{"formula": "oP10-CrB4(101) on a cubic ZnS(100) substrate", "xc": "r2SCAN+rVV10 with HSE06 band edges", "remark": "this method failed a lab check: a barrier's change between two metals on one substrate", "Schottky barrier height for electrons [eV]": 2.19, "Schottky barrier height for holes [eV]": 1.21}
{"formula": "ordered Mg0.5Zn0.5S", "sg": "Pmn21", "case": "holes", "xc": "r2SCAN + SOC", "thermopower S with 1e+18 carriers/cm³ at 300 K [μV/K]": 582, "thermopower S with 1e+19 carriers/cm³ at 300 K [μV/K]": 386, "thermopower S with 1e+20 carriers/cm³ at 300 K [μV/K]": 207, "thermopower S with 1e+21 carriers/cm³ at 300 K [μV/K]": 84}
{"formula": "SrAu2Si2", "sg": "I4/mmm", "case": "isolated P solute atom", "xc": "r²SCAN", "remark": "it replaces Si", "solution energy E_sol at solute saturation [eV]": 0.58, "misfit volume ΔV [Å³ per solute atom]": 3.5}
{"formula": "Mg5PdIn2", "sg": "I4/mmm", "xc": "r²SCAN", "(ρλ)_max (worst transport axis) [×10⁻¹⁶ Ω m²]": 11.6}
{"formula": "LaRuRh2Ga4", "sg": "R-3m", "xc": "r²SCAN", "La 5d partial density of states at the Fermi level per eV per La atom": 0.69, "La 4f partial density of states at the Fermi level per eV per La atom": 0.063, "Ru 4d partial density of states at the Fermi level per eV per Ru atom": 0.54, "Rh 4d partial density of states at the Fermi level per eV per Rh atom": 0.36, "Ga 4s partial density of states at the Fermi level per eV per Ga atom": 0.011, "Ga 4p partial density of states at the Fermi level per eV per Ga atom": 0.18}
{"formula": "CsNaZrCl6", "sg": "P-31c", "xc": "r2SCAN+rVV10", "formation energy from the elements [eV atom⁻¹]": -2.24}
{"formula": "UO2F2", "sg": "R-3m", "xc": "r2SCAN+rVV10 and r2SCAN", "Fröhlich coupling constant α for holes": 7.17, "average energy of the polar longitudinal-optic modes [meV]": 52}
{"formula": "PuRh3", "sg": "Pm-3m", "case": "+3.6% biaxial strain parallel to (111)", "xc": "r²SCAN", "remark": "doubtful", "density of states within about 0.2 eV of the Fermi energy [states/eV per atom]": 2.582, "energy relative to the unstrained structure [meV atom⁻¹]": 34.01}
{"formula": "YPdIn", "sg": "P-62m", "xc": "r²SCAN", "ρ_a(300 K) [uOhm cm]": 78, "ρ (I ∥ c) at 300 K [uOhm cm]": 30}
{"formula": "CrSnSeF2", "sg": "P4/mmm", "xc": "r²SCAN", "first-neighbor distance r(Cr–F) [Å]": 2.04, "first-neighbor distance r(Cr–Se) [Å]": 2.73, "first-neighbor distance r(Sn–Se) [Å]": 2.88}
{"formula": "scheelite-type KRuO4", "xc": "r²SCAN", "modulus of rigidity [GPa]": 12, "E-modulus [GPa]": 31}
{"formula": "PrRh2Sn4", "sg": "Pnma", "xc": "r²SCAN", "average net Bader charge per Pr atom [e]": 1.42, "average net Bader charge per Rh atom [e]": -1.04, "average net Bader charge per Sn atom [e]": 0.17}
{"formula": "RbYO2", "sg": "R-3m", "case": "N_O center", "xc": "r2SCAN with HSE06 band edges", "ZPL position for electron capture by a center of charge 0 [eV]": 2.68, "relaxation energy for electron capture in charge state 0 [eV]": 1.02, "mean energy of the phonons coupled to electron capture by a center of charge 0 [meV]": 44, "lower bound to the Huang-Rhys S factor for electron capture at a centre in charge state 0": 23.1, "classical CC-diagram barrier to nonradiative electron trapping by a defect of charge 0 [eV]": 0.67, "vertical emission energy for radiative electron capture by the 0 state [eV]": 1.66}
{"formula": "Sr3CrN4", "sg": "Pmn21", "xc": "r²SCAN", "chromium electric field gradient (V_zz) [×10²¹ V/m²]": 3.04, "asymmetry parameter of the electric field gradient at Cr": 0.58, "Cr NQCC (absolute value) [MHz]": 11.0, "max. NQR freq. (Cr) [MHz]": 5.80}
{"formula": "Sc10As3P3", "sg": "P-62m", "xc": "r²SCAN", "electron population outside the atomic regions per formula unit": 0.56}
{"formula": "Cs2Ac2USe6", "sg": "C2/m", "xc": "r2SCAN+rVV10", "conduction-band density-of-states effective mass [m_0]": 8.5, "conduction-band effective DOS at 300 K [cm^-3]": 6.2e+20, "spacing of the two lowest conduction bands in the spin channel of the CBM [eV]": 0.00, "energy of the opposite-spin conduction band minimum above the CBM [eV]": 0.85, "hole effective mass m_p* [m_0]": 6.2, "m_h* (DOS) [m_0]": 6.0}
{"formula": "YU3P4", "sg": "Cmmm", "xc": "r²SCAN", "yttrium electric field gradient (V_zz) [×10²¹ V/m²]": 1.12, "asymmetry parameter of the electric field gradient at Y": 0.67}
{"formula": "BaCaCuS3", "sg": "C2/m", "xc": "r²SCAN", "modulus of rigidity [GPa]": 17.5, "E-modulus [GPa]": 45.3, "Poisson's ratio (μ)": 0.29, "density [g/cm³]": 3.87, "B [GPa]": 32.3, "elastic anisotropy (universal index)": 3.9}
{"formula": "(Al0.75Y0.25)2O3", "sg": "R-3c", "case": "configurationally random alloy", "xc": "r²SCAN", "remark": "The cell didn't keep the structure that is given, since its atoms moved up to 1.3 Å from their sites, so its values are those of a distorted form", "volume [A^3/atom]": 10.1}
{"formula": "ordered Cu3Ta0.6Nb0.4S4", "sg": "P-42m", "xc": "r²SCAN", "energy separation ΔE to the next valence band [eV]": 0.00}
{"formula": "Na2ZnP2O7", "sg": "P42/mnm", "xc": "r²SCAN", "conduction-band density-of-states effective mass [m_0]": 0.50, "conduction-band effective DOS at 300 K [cm^-3]": 8.8e+18, "splitting between the lowest and second-lowest conduction bands [eV]": 0.98, "hole effective mass m_p* [m_0]": 2.9, "m_h* (DOS) [m_0]": 3.1, "300 K effective density of valence-band states N_V [cm^-3]": 1.4e+20}
{"formula": "ordered Ba0.2Sr0.8FeO3", "sg": "Cmmm", "xc": "r2SCAN+U", "compression modulus [GPa]": 161}
{"formula": "Sc2HfP3", "sg": "C2/m", "xc": "r²SCAN", "reflectivity at 450 nm [%]": 41, "reflectivity at 550 nm [%]": 36, "reflectivity at 633 nm [%]": 33, "reflectivity at 650 nm [%]": 33}
{"formula": "ordered Ba0.5Sr1.5MgSb2", "sg": "Cm", "xc": "GGA-PBEsol", "lowest ω_opt(Γ) (< 0 if imaginary) [cm⁻¹]": 54.47}
{"formula": "HfPtAu", "sg": "I4mm", "xc": "r²SCAN", "width of the photon-energy range with hyperbolic dispersion [eV]": 0.00, "average imaginary part of the interband relative permittivity (800–2500 nm)": 5.0}
{"formula": "C11H9Br3Cu2N2O2", "sg": "P-1", "xc": "r2SCAN+rVV10", "conduction-band density-of-states effective mass [m_0]": 4.4, "conduction-band effective DOS at 300 K [cm^-3]": 2.3e+20, "spacing of the two lowest conduction bands in the spin channel of the CBM [eV]": 0.01, "energy of the opposite-spin conduction band minimum above the CBM [eV]": 1.71, "hole effective mass m_p* [m_0]": 32, "m_h* (DOS) [m_0]": 9.9}
{"formula": "K2GdF5", "sg": "Pnma", "case": "temp. 300 K", "xc": "r²SCAN", "κ_lat (a axis) [W/m·K]": 1.0, "lattice thermal conductivity along [010] [W/m·K]": 1.5, "κ_L along c [W/m·K]": 0.99}
{"formula": "C13H12F2N2O4", "sg": "Pc", "xc": "r2SCAN + SOC", "VB spin splitting [meV]": 0.00, "magnitude of the conduction-band spin splitting [meV]": 0.00}
{"formula": "ThNi2Si2", "sg": "I4/mmm", "xc": "r²SCAN", "average imaginary part of the interband relative permittivity (800–2500 nm)": 20}
{"formula": "KTiF5", "sg": "Immm", "xc": "HSE06+BSE", "E_b^exc of the direct-exciton ground state [eV]": 3.824, "lowest bright exciton energy [eV]": 3.679}
{"formula": "ordered MgSe0.5Te0.5", "sg": "R-3m", "xc": "DFT-LDA", "orientationally averaged effective hole mass (harmonic average) [m_0]": 0.289}
{"formula": "Ba5Sb4", "sg": "Cmce", "case": "holes", "xc": "HSE06 + SOC", "thermopower S with 1e+18 carriers/cm³ at 600 K [μV/K]": 512, "thermopower S with 1e+19 carriers/cm³ at 600 K [μV/K]": 360, "thermopower S with 1e+20 carriers/cm³ at 600 K [μV/K]": 171, "thermopower S with 1e+21 carriers/cm³ at 600 K [μV/K]": 15}